Simulation summary

Crystal	Symmetry	Case	Method	Remark	Result
Ca5ZnO6	C2/m	interstitial O (O_i)	HSE06	further charges may be stable	transition level above valence band (+1/0) 0.73 eV; transition level below conduction band (+1/0) 4.41 eV; transition level above valence band (0/-2) 3.22 eV; transition level below conduction band (0/-2) 1.92 eV
Mg2ZnP2	P3m1	P-on-Zn antisite defect (P_Zn)	r²SCAN with HSE06 band edges	-	transition level above valence band (-2/-3) 0.89 eV; transition level below conduction band (-2/-3) 0.76 eV
KSc2F7	Cmmm	Mg substituting for Sc (Mg_Sc)	HSE06	further charges may be stable	transition level above valence band (0/-1) 1.71 eV; transition level below conduction band (0/-1) 6.63 eV
BaNdGaO4	P212121	vanadium substituting for Ga	HSE06	4f levels left out	transition level above valence band (-2/-3) 4.65 eV; transition level below conduction band (-2/-3) 0.83 eV
La3CuO2S3	Pnma	F on S's site, site 4c at 0.09 0.25 0.43	r²SCAN with HSE06 band edges	further charges may be stable	transition level above valence band (+1/0) 1.79 eV; transition level below conduction band (+1/0) 0.03 eV
cubic scandium oxide	Ia-3	pair made of a Sc vacancy and F substituting for O (V_Sc–F_O)	r2SCAN	the host may rearrange around F_O–v_Sc(+1)	transition level above valence band (+1/-2) 0.79 eV
InAlTe3	Cc	Mg substituting for Al (Mg_Al)	r²SCAN+rVV10 with HSE06 band edges	-	transition level above valence band (0/-1) 0.07 eV; transition level below conduction band (0/-1) 1.53 eV
calcium tungstate	I41/a	Cl substituting for O (Cl_O)	HSE06	further charges may be stable	transition level above valence band (+1/0) 3.70 eV; transition level below conduction band (+1/0) 1.99 eV
Ba6Te3SeS2	C2/m	H interstitial defect (H_i)	r²SCAN+rVV10 with HSE06 band edges	-	transition level above valence band (+1/-1) 1.27 eV; transition level below conduction band (+1/-1) 1.08 eV
amorphous Si2N2O	-	Sn on Si's site, mean over sites	r2SCAN	the same calculation in HSE06 failed its lab check in oxides; a learned potential made the glass	transition level above valence band (+1/0) -0.09 eV; transition level above valence band (0/-1) 2.53 eV; transition level above valence band (-1/-2) 2.39 eV; transition level above valence band (0/-2) 2.46 eV
K-phase YSiO2N	C2/c	N on Si's site, site 8f at 0.22 0.46 0.12	HSE06	further charges may be stable; By its imaginary polar vibration the perfect crystal would distort at 0 K, and these numbers are for the undistorted form	transition level above valence band (+1/-1) 2.45 eV; transition level below conduction band (+1/-1) 3.31 eV; transition level above valence band (-1/-2) 3.69 eV; transition level below conduction band (-1/-2) 2.08 eV; transition level above valence band (-2/-3) 3.80 eV; transition level below conduction band (-2/-3) 1.97 eV
BaSr2As2	P-3m1	interstitial As (As_i)	HSE06	further charges may be stable	transition level above valence band (+3/+2) 0.12 eV; transition level below conduction band (+3/+2) 1.90 eV; transition level above valence band (+2/+1) 0.24 eV; transition level below conduction band (+2/+1) 1.79 eV; transition level above valence band (+1/-1) 0.99 eV; transition level below conduction band (+1/-1) 1.03 eV
CaCuSb	P63/mmc	Ca on Cu's site	HSE06	-	transition level above valence band (+1/0) 0.28 eV; transition level below conduction band (+1/0) 0.01 eV
Ba2SrAs4	Fdd2	As vacancy (V_As), 16b site (0.09, 0.33, 1.0)	r²SCAN+rVV10 with HSE06 band edges	further charges may be stable	transition level above valence band (+1/0) 1.16 eV; transition level below conduction band (+1/0) 0.02 eV
4H-silicon carbide	P63mc	pair made of a Si vacancy and As substituting for Si (V_Si–As_Si)	HSE06	As_Si–v_Si(+1) can rearrange into a lower defect; As_Si–v_Si(0) can rearrange into a lower defect; As_Si–v_Si can rearrange into a lower defect	transition level above valence band (+1/0) 0.79 eV; transition level below conduction band (+1/0) 2.35 eV
SrLaGaO4	I4mm	Sr vacancy	r²SCAN with HSE06 band edges	further charges may be stable	transition level above valence band (-1/-2) 1.41 eV; transition level below conduction band (-1/-2) 3.38 eV